{"compound": "L12 LaPd3", "method": "rev-vdW-DF2", "remark": "doubtful", "mean Fermi velocity [10⁵ m/s]": 7.386}
{"compound": "Ag (metallic silver)", "experimental value": "plasma energy = 9.2 eV (Drude fit with constant interband permittivity)", "method": "PBEsol", "mean Fermi velocity [10⁵ m/s]": 14.12, "Drude plasma energy (mean over directions) [eV]": 9.193, "resistivity times mean free path, ρλ (mean over directions) [10⁻¹⁶ Ω m²]": 8.375}